First-principles data

crystal, symmetry, case, method, result
BaIrIn2 (11-20), R3m, 7.0 Å thick film, HSEsol, WF 2.7 eV
YCoTeO6, P-31c, -, r2SCAN+U, effective mass of electrons 5.90 m_e
Ca2AuGeSi2, Fmmm, -, DFT-r2SCAN, optical absorption per unit volume of a small spherical particle in water between 400 and 700 nm 10 μm²/μm³; optical absorption per unit volume of a small spherical particle in water between 700 and 1350 nm 5.8 μm²/μm³
Nd9Th, R-3m, -, r2SCAN+rVV10, V/N 35 Å³/atom
InGa2Al3Sb6, P3m1, -, DFT-r2SCAN, formation energy -0.2 eV/atom
calcium selenogallate (CaGa2Se4), Fddd, "Ga-site vanadium, 32h site at (0.08, 0.3, 0.25), under the most favorable growth conditions for the defect", r2SCAN with HSE06 band edges, defect formation energy at the valence band maximum (q = -4) 12.14 eV
RhPd5, P4/mmm, (100) plane strained biaxially by -1%, DFT-r2SCAN, c lattice constant 11.53 angstrom; ρ_calc 12.04 g/cm3; average distance from each atom to its closest neighbor 2.708 angstrom; shortest Pd–neighbor distance in the first coordination shell 2.690 angstrom; longest Pd–X distance (X = first-shell neighbor) 2.786 angstrom; (100) out-of-plane strain 1.152 %
YSeF, P21/m, interstitial Y, r2SCAN with HSE06 band edges, "no-phonon line energy for electron trapping by the defect in charge state +3 1.75 eV; d_FC (electron capture, initial charge state +3) 0.95 eV; peak photon energy emitted if electron capture by the +3 charge state is radiative 0.80 eV; photoluminescence linewidth at 300 K for recombination of a conduction-band electron with the defect in charge state +3 0.53 eV"
RbZr2N3, P-3m1, -, DFT-HSE06, formation energy -1.4 eV/atom
V4Mo3Cr, P4/mmm, -, DFT-r2SCAN, average net Bader charge per V atom 0.59 e; average net Bader charge per Mo atom -0.67 e; average net Bader charge per Cr atom -0.35 e
Hf2FeCoIr2Ga2, P-4m2, -, DFT-r2SCAN, d ln M/d ln V 6.33; hydrostatic bulk modulus 157 GPa
Ra2NiSb2, C2/m, -, r2SCAN+rVV10, reflectance (λ = 450 nm) 31 %; reflectance (λ = 550 nm) 34 %; reflectance (λ = 633 nm) 39 %; reflectance (λ = 650 nm) 40 %